DFT results

Compound  Symmetry  Functional  Result
ErTl₃  Pm3̄m, No. 221  DFT (r2SCAN)  mean Bader charge (Er) 1.49 e; mean Bader charge (Tl) -0.50 e
Sr₂ZrVO₆  P2₁/c, No. 14  r²SCAN+U  mean Bader charge (Sr) 1.62 e; mean Bader charge (Zr) 2.60 e; mean Bader charge (V) 2.25 e; mean Bader charge (O) -1.35 e